Ti2GaAl2 (P4/m) was studied in r2SCAN, where its abs. cross section per particle volume (small sphere in water, 400–700 nm) equals 15 μm²/μm³ and its abs. cross section per particle volume (small sphere in water, 700–1350 nm) equals 5.2 μm²/μm³. Within r2SCAN, intermetallic Ca2Pd2Au15 (R-3m) is found to have an abs. cross section per particle volume (small sphere in water, 400–700 nm) of 23 μm²/μm³ and an abs. cross section per particle volume (small sphere in water, 700–1350 nm) of 5.3 μm²/μm³. intermetallic Ag6Au5Zn (C2/m) was studied in r2SCAN, where its abs. cross section per particle volume (small sphere in water, 400–700 nm) equals 40 μm²/μm³ and its abs. cross section per particle volume (small sphere in water, 700–1350 nm) equals 0.84 μm²/μm³. Within r2SCAN, TiCuGaGe (P4/nmm) is found to have an abs. cross section per particle volume (small sphere in water, 400–700 nm) of 13 μm²/μm³ and an abs. cross section per particle volume (small sphere in water, 700–1350 nm) of 6.5 μm²/μm³. Within r2SCAN, intermetallic SrLa3Al8 (R3m) is found to have an abs. cross section per particle volume (small sphere in water, 400–700 nm) of 14 μm²/μm³ and an abs. cross section per particle volume (small sphere in water, 700–1350 nm) of 4.1 μm²/μm³. Within r2SCAN, intermetallic Ca3Ru2Ga9 (Immm) is found to have an abs. cross section per particle volume (small sphere in water, 400–700 nm) of 14 μm²/μm³ and an abs. cross section per particle volume (small sphere in water, 700–1350 nm) of 6.1 μm²/μm³. Within r2SCAN, intermetallic YCuZn3 (Cmcm) is found to have an abs. cross section per particle volume (small sphere in water, 400–700 nm) of 31 μm²/μm³ and an abs. cross section per particle volume (small sphere in water, 700–1350 nm) of 2.3 μm²/μm³. Within r2SCAN, intermetallic Cr5Ir (P4/mmm) is found to have an abs. cross section per particle volume (small sphere in water, 400–700 nm) of 8.1 μm²/μm³ and an abs. cross section per particle volume (small sphere in water, 700–1350 nm) of 2.6 μm²/μm³. Within r2SCAN, ordered In0.5Ga0.5Sn2 (Immm) is found to have an abs. cross section per particle volume (small sphere in water, 400–700 nm) of 4.9 μm²/μm³ and an abs. cross section per particle volume (small sphere in water, 700–1350 nm) of 1.3 μm²/μm³. Within r2SCAN, SmTl3 (Pm-3m) is found to have an abs. cross section per particle volume (small sphere in water, 400–700 nm) of 16 μm²/μm³ and an abs. cross section per particle volume (small sphere in water, 700–1350 nm) of 3.2 μm²/μm³. Within r2SCAN, intermetallic BaAg3In2 (P6/mmm) is found to have an abs. cross section per particle volume (small sphere in water, 400–700 nm) of 25 μm²/μm³ and an abs. cross section per particle volume (small sphere in water, 700–1350 nm) of 4.9 μm²/μm³. Within r2SCAN, PdPt8B5 (C2/m) is found to have an abs. cross section per particle volume (small sphere in water, 400–700 nm) of 14 μm²/μm³ and an abs. cross section per particle volume (small sphere in water, 700–1350 nm) of 5.6 μm²/μm³. intermetallic Pd3Au (I4/mmm) was studied in r2SCAN, where its abs. cross section per particle volume (small sphere in water, 400–700 nm) equals 18 μm²/μm³ and its abs. cross section per particle volume (small sphere in water, 700–1350 nm) equals 3.5 μm²/μm³. intermetallic YMg4Rh2 (P42/mnm) was studied in r2SCAN, where its abs. cross section per particle volume (small sphere in water, 400–700 nm) equals 19 μm²/μm³ and its abs. cross section per particle volume (small sphere in water, 700–1350 nm) equals 4.8 μm²/μm³. Within r2SCAN+U, the calcium iron oxide Ca2Fe2O7 (Fd-3m) is found to have an abs. cross section per particle volume (small sphere in water, 400–700 nm) of 19 μm²/μm³ and an abs. cross section per particle volume (small sphere in water, 700–1350 nm) of 6.9 μm²/μm³. ErCo2Si2 (I4/mmm) was studied in r2SCAN, where its abs. cross section per particle volume (small sphere in water, 400–700 nm) equals 18 μm²/μm³ and its abs. cross section per particle volume (small sphere in water, 700–1350 nm) equals 6.7 μm²/μm³.